Calculated properties

Task: estimate the SevenNet-l3i5 (machine-learned potential) result for Cs3RbPd2Te4 in C2 (at 4 GPa).
Answer: volume 33.9 Å³/atom

Q: What does r²SCAN+rVV10 give for cubic SrTiO3(100) with an orthorhombic FeAl3Si2(001) overlayer (remark: this method failed a lab check: work of separation)?
A: The work of separation is 1.95 J/m².

Q: What does r²SCAN with HSE06 band edges give for Er3Si5 on top of BeTe(110) (remark: this method failed a lab check: a barrier's change between two contacts on one III–V crystal; this method failed a lab check: a barrier's change between two nitrides or other such compounds on Si or Ge; 4f levels left out)?
A: The electron barrier is 1.74 eV and the hole barrier is 0.67 eV.

Q: What does r²SCAN+rVV10 give for a Sc2AgSi2(1 0 0) slab in P4/mbm?
A: The work function is 3.34 eV.